DFT results

| compound | space group | system | functional | remark | result |
|---|---|---|---|---|---|
| MgZnSiAl2 | I4mm | +3% uniaxial deformation along [110], cell otherwise fixed | LDA (VWN) | - | electronic density of states near the Fermi level (within about 0.2 eV) 0.334 states/eV per atom |
| RuAu3 | Pm-3m | - | HSE06 | doubtful | electronic density of states near the Fermi level (within about 0.2 eV) 0.863 states/eV per atom |
| Ag3ZnIn2 | P4/mmm | - | WC+SOC | - | electronic density of states near the Fermi level (within about 0.2 eV) 0.285 states/eV per atom |
| LaPdPt4 | Cmmm | - | rev-vdW-DF2 | - | electronic density of states near the Fermi level (within about 0.2 eV) 0.766 states/eV per atom |
| fluorite-type purple gold | - | [001]–[110] shear strain: +1.5% | SCAN | - | electronic density of states near the Fermi level (within about 0.2 eV) 0.292 states/eV per atom; mean Fermi speed 11.21 10⁵ m/s; energy relative to the unstrained structure 0.706 meV atom⁻¹; shearing stress 0.827 GPa |
| Mo2AsP | Imm2 | in the unit cell of Ta2AsP | BEEF-vdW | - | electronic density of states near the Fermi level (within about 0.2 eV) 0.772 states/eV per atom; mean Fermi speed 3.107 10⁵ m/s |
| HfTiAu | P4/nmm | - | PBEsol | - | electronic density of states near the Fermi level (within about 0.2 eV) 0.429 states/eV per atom; shear modulus (VRH average) 58.30 GPa; Young's modulus (Voigt–Reuss–Hill average) 154.4 GPa; elastic stiffness constant C11 221.6 GPa; elastic stiffness constant C12 90.76 GPa; elastic stiffness constant C13 126.2 GPa |
| Sr4Zn | Pm-3m | - | r²SCAN | doubtful | electronic density of states near the Fermi level (within about 0.2 eV) 1.570 states/eV per atom |
| Ta4W5 | I4/mmm | - | rev-vdW-DF2 | - | electronic density of states near the Fermi level (within about 0.2 eV) 0.592 states/eV per atom |
| Hf2TiTe6 | C2/m | sheet, 2 layers | rVV10 | - | electronic density of states near the Fermi level (within about 0.2 eV) 0.345 states/eV per atom |
| IrPtAl2 | Cmme | in the unit cell of IrCuAl2 | HSE12+SOC | - | electronic density of states near the Fermi level (within about 0.2 eV) 0.282 states/eV per atom |
| TiMoRu3Ir3 | P4mm | in the unit cell of TiMoRu3Ni3 | HSE06 | - | electronic density of states near the Fermi level (within about 0.2 eV) 0.549 states/eV per atom |
| CaCuBi | P-62m | (10-10)-oriented surface, slab thickness = 18.6 Å | PBEsol | - | electronic density of states near the Fermi level (within about 0.2 eV) 0.093 states/eV per atom |
| Cr3Co7 | C2/m | in the unit cell of Cr3Ir7 | PBEsol | doubtful | electronic density of states near the Fermi level (within about 0.2 eV) 1.817 states/eV per atom; DOS spin polarization near EF -28.03 %; largest local magnetic moment (spin contribution) 2.427 μ_B |
| BiTe | Fm-3m | - | SCAN | - | electronic density of states near the Fermi level (within about 0.2 eV) 0.707 states/eV per atom; mean Fermi speed 13.35 10⁵ m/s |
| Ti3Mn2Fe | P4/mmm | ε_biax = -1.5% in the (001) plane | r²SCAN | doubtful | electronic density of states near the Fermi level (within about 0.2 eV) 0.624 states/eV per atom; DOS spin polarization near EF -67.65 %; largest local magnetic moment (spin contribution) 1.733 μ_B; energy relative to the unstrained structure 4.125 meV atom⁻¹; average in-plane normal stress (+ tensile, − compressive) -2.310 GPa |
| ScIr2Cd | Fm-3m | - | r²SCAN | - | electronic density of states near the Fermi level (within about 0.2 eV) 0.459 states/eV per atom; mean Fermi speed 6.965 10⁵ m/s |
| FePd2Au | R-3m | - | optPBE-vdW | - | electronic density of states near the Fermi level (within about 0.2 eV) 0.697 states/eV per atom; mean Fermi speed 4.649 10⁵ m/s; DOS spin polarization near EF -58.24 %; largest local magnetic moment (spin contribution) 3.031 μ_B |
| HfCuSn | P6_3mc | uniaxial strain ∥ [1-100]: -1% | HSE06 | - | electronic density of states near the Fermi level (within about 0.2 eV) 0.239 states/eV per atom; energy relative to the unstrained structure 1.019 meV atom⁻¹; uniaxial stress (tension positive) -1.727 GPa |
| AlHfZn | I4mm | in the unit cell of MgHfZn | r²SCAN+rVV10 | - | electronic density of states near the Fermi level (within about 0.2 eV) 0.507 states/eV per atom; mean Fermi speed 5.522 10⁵ m/s; direction-averaged Drude plasma frequency 5.021 eV; Drude ħω_p (ab-plane component) 5.248 eV; Drude ħω_p (c-axis component) 4.533 eV; orientation-averaged ρλ product 12.21 10⁻¹⁶ Ω m² |
| YAgCu | I4mm | (110)-oriented surface, slab thickness = 10.0 Å | OFR2 | - | electronic density of states near the Fermi level (within about 0.2 eV) 0.538 states/eV per atom |
| ScAuAg | I4mm | uniaxial strain ∥ [110]: +2% | HSE06 | - | electronic density of states near the Fermi level (within about 0.2 eV) 0.286 states/eV per atom; mean Fermi speed 6.787 10⁵ m/s; energy relative to the unstrained structure 4.362 meV atom⁻¹; uniaxial stress (tension positive) 3.654 GPa |
| WMo2Ru2 | I4mm | - | AM05 | - | electronic density of states near the Fermi level (within about 0.2 eV) 0.991 states/eV per atom |
| Zr6Si2P | P-62m | - | AM05 | - | electronic density of states near the Fermi level (within about 0.2 eV) 0.323 states/eV per atom |